Simulation summary

Crystal & Symmetry & Method & Position of the strongest infrared absorption band [1/cm] & Intensity of the strongest IR band [km/mol] & Total infrared intensity [km/mol] & Largest ω_LO among the polar modes [1/cm] \\
\hline
Y₂Co(SO₄)₂(TeO₃)₂ & P-1 & r²SCAN+U and HSE06 & 1161 & 2262 & 14575 & 1227 \\
potassium lanthanum hexacyanoferrate(II) & P-31c & r2SCAN & 2065 & 5267 & 10840 & 2110 \\
bixbyite yttria & - & r2SCAN & 360 & 1561 & 4200 & 620 \\
C5H11CoNO7S & P21 & r²SCAN+rVV10 and HSE06 & 3174 & 3031 & 16866 & 3646 \\
Rb2Zn3S4 & Ibam & r2SCAN & 194 & 487 & 2055 & 330 \\
YMgAlS4 & Imma & r2SCAN & 367 & 875 & 4280 & 457 \\
Y₂NiPtO₆ & P2₁/c & r²SCAN+U and HSE06 & 481 & 895 & 6793 & 686 \\
Ba₃Te₂S & Immm & r²SCAN+rVV10 and r²SCAN & 153 & 303 & 1364 & 209 \\
Sr₂MnZrS₅ & Cmc2₁ & r²SCAN and PBEsol+U & 140 & 1024 & 4518 & 359 \\
SbSeS₅ & P1 & r²SCAN+rVV10 and r²SCAN & 289 & 104 & 643 & 492 \\
NaNiIO₆ & P312 & r2SCAN & 524 & 2392 & 3944 & 729 \\
CoNSe & C2/m & r²SCAN+U+rVV10 and HSE06 & 197 & 161 & 326 & 264 \\